First-principles data

| formula | symmetry | functional | theoretical VBM–CBM gap [eV] |
|---|---|---|---|
| tetragonal AgBSe2 | I-42d, No. 122 | GW (G₀W₀@r2SCAN) | 2.81 |
| tetragonal Sr3MgSe4 | P4/mmm, No. 123 | HSE06 hybrid DFT | 2.78 |